Simulation summary

formula	method	cross-section at the first peak of the Be K edge by the Bethe-Salpeter equation [Mb]
kesterite BeCu2S4Sn	the Bethe-Salpeter equation for an X-ray absorption spectrum (on r²SCAN's bands)	8.40